## LiK2RbGe3Si in Pnma
DFT (r2SCAN) results
magnetic moment: 0.00 μB per atom

## Ba6Hf3TaMoReO18 in Pm
DFT (r2SCAN) results
volume: 14.1 Å³ per atom

## SrRhBN in P4/nmm
DFT (r2SCAN) results
bulk modulus: 129 GPa

## Rb<sub>2</sub>HgSeBr<sub>6</sub> in I4/mmm
r2SCAN+rVV10 shifted to the HSE06 gap results
calculated onset above band gap: 0.09 eV
onset of direct absorption at 10 per μm: 1.92 eV
efficiency of an ideal solar cell 0.5 μm thick by direct absorption: 24.0 %

## LiBa<sub>4</sub>Ni in F-43m
DFT (r2SCAN) results
formation energy: 0.06 eV per atom

## Mg<sub>2</sub>PN<sub>3</sub> in Cmc2<sub>1</sub>, vanadium on the Mg site, under the most favorable growth conditions for the defect
r2SCAN with HSE06 band edges results
formation energy with Fermi level at valence band top (charge -3): 16.35 eV

## Ba<sub>3</sub>NiO<sub>4</sub> in R-3c
PBEsol+DMFT results
largest lasting moment of a d shell in the paramagnet: 1.880 μB
largest instantaneous moment of a d shell: 1.924 μB

## LiSbAt<sub>4</sub> in C2/m
r2SCAN+rVV10 results
electron effective mass: 0.22 electron masses

## WTeS on MoTeSe
HSE06 with r2SCAN's spin-orbit shift results
calculated lower sheet's gap: 1.592 eV
calculated upper sheet's gap: 1.649 eV

## Mg<sub>2</sub>Zn<sub>2</sub>SSe<sub>2</sub>Te in Amm2
DFT (PBEsol) results
formation energy: -0.85 eV per atom

## (114) Pt<sub>4</sub>Zn<sub>3</sub>Al surface in I4/mmm
RPBE results
adsorption energy of O by RPBE: 0.35 eV

## SrAs<sub>2</sub>O<sub>6</sub> in C2/c
r2SCAN shifted to the HSE06 gap results
onset of direct absorption at 1 per μm: 5.16 eV
calculated onset above band gap: 0.30 eV
onset of direct absorption at 10 per μm: 6.28 eV
direct absorption at 589 nm: 0.00 per μm
efficiency of an ideal solar cell 0.5 μm thick by direct absorption: 0.0 %

## Cs<sub>5</sub>GeAs<sub>3</sub> in Pnma
r2SCAN+rVV10 results
rms displacement along one axis at 0 K (Cs): 0.052 Å
rms displacement along one axis at 0 K (Ge): 0.045 Å
rms displacement along one axis at 0 K (As): 0.053 Å

## FeNiPdPt in I-4m2
r2SCAN+SOC results
orbital moments (spins along c, Ni): 0.054 μB

## Cu<sub>2</sub>MgSiSe<sub>2</sub>S<sub>2</sub> in Fmm2
DFT (r2SCAN) results
remark: signs depend on the cell's orientation
piezoelectric stress coefficient (e15): -0.06 C/m²
piezoelectric stress coefficient (e24): 0.20 C/m²
piezoelectric stress coefficient (e31): -0.20 C/m²
piezoelectric stress coefficient (e32): 0.30 C/m²
piezoelectric stress coefficient (e33): 0.20 C/m²

## Ti<sub>3</sub>S<sub>4</sub>Se<sub>2</sub> in P3m1
rev-vdW-DF2 results
remark: doubtful: it includes the strain energy of another functional's geometry
formation energy: -1.37 eV per atom

## Na<sub>3</sub>PdRh<sub>3</sub>O<sub>8</sub> in R-3m
r2SCAN shifted to the HSE06 gap results
calculated onset above band gap: 0.00 eV
onset of direct absorption at 10 per μm: 2.54 eV
direct absorption at 589 nm: 0.00 per μm
efficiency of an ideal solar cell 0.5 μm thick by direct absorption: 19.5 %

## PbNi(SeO<sub>3</sub>)<sub>2</sub> in Cmc2<sub>1</sub>
r2SCAN+U shifted to the HSE06 gap results
refractive index at long wavelengths: 2.01
electronic permittivity: 4.03
refractive index at 589 nm: 2.06
birefringence at long wavelengths: 0.107
birefringence at 589 nm: 0.114
Abbe number: 30

## BaMnTeO6 in P312
r2SCAN+U results
volume: 14.7 Å³ per atom

## AgZn<sub>3</sub>Ga in Cmcm
DFT (r2SCAN) results
elastic constant (C44): 39.6 GPa
elastic constant (C55): 29.7 GPa
elastic constant (C66): 55.0 GPa

## SrCuS<sub>2</sub> in P4/mmm
SevenNet-0 (machine-learned potential) results
bulk modulus: 57 GPa

## MnFeGe in Pnma
r2SCAN+SOC results
magnetic anisotropy constant: 0.72 MJ/m³
magnetic anisotropy energy: 0.089 meV per magnetic atom
magnetic anisotropy field: 1.1 T
magnetic hardness parameter: 0.60
bound on the energy product: 496 kJ/m³
spin magnetisation: 1.58 T

## Mn<sub>4</sub>OsGe in Cmmm
hybrid DFT (HSE06) results
remark: doubtful
formation energy: 0.15 eV per atom

## OsSbTe in P21/c
hybrid DFT (HSE06) results
calculated band gap: 1.45 eV

## PbFI in P4/nmm, sheet, 1 layer
rev-vdW-DF2 results
surface electron affinity: 4.42 eV

## La<sub>2</sub>Pd<sub>3</sub>PtSn<sub>2</sub> in P3m1
DFT (r2SCAN) results
reflectance (450 nm): 38 %
reflectance (550 nm): 33 %
reflectance (633 nm): 38 %
reflectance (650 nm): 41 %

## Li2MnGeCl6 in R3
r2SCAN+U results
electron mass (in the ab plane): 3.5 m_e
electron mass (along c): 2.3 m_e

## C15H11NO2S6 in P-1
r2SCAN+rVV10 results
mean Bader charge (C): 0.09 e
mean Bader charge (H): 0.08 e
mean Bader charge (O): -1.13 e
mean Bader charge (N): -1.29 e
mean Bader charge (S): 0.22 e

## TiSnSSe<sub>3</sub>, 2D sheet
MS-PBEl results
remark: doubtful
work function: 5.77 eV

## CeAgTeSe in R-3m
r2SCAN+rVV10 results
energy above hull: 46 meV/atom
cohesive energy: 4.46 eV/atom
density: 6.59 g/cm³
formation energy with spin-orbit coupling: -1.263 eV/atom

## film of largely disordered HfOs on amorphous Al<sub>2</sub>O<sub>3</sub>
r2SCAN with HSE06 band edges results
remark: a learned potential made the glass; doubtful
hole barrier: 4.495 eV

## NaLi<sub>3</sub>Th<sub>2</sub>Se<sub>6</sub> in C2/m
DFT (r2SCAN) results
r2SCAN gap without the coupling: 1.83 eV